First-principles data

With r2SCAN+U, we obtain for Ca2FeAlO5 [Ima2] a bulk-to-shear modulus ratio of 1.92, a P-wave velocity V_P of 8.02 km/s, a shear wave velocity of 4.45 km/s, an average elastic wave velocity v_m of 4.95 km/s, a Debye temperature T_D of 644 K and a minimum lattice thermal conductivity of 1.8 W m⁻¹ K⁻¹.
With r2SCAN+U, we obtain for Na4Ni(P2O7)F2 [Imma] a bulk-to-shear modulus ratio of 1.83, a P-wave velocity V_P of 5.83 km/s, a shear wave velocity of 3.28 km/s, an average elastic wave velocity v_m of 3.65 km/s, a Debye temperature T_D of 465 K and a minimum lattice thermal conductivity of 1.3 W m⁻¹ K⁻¹.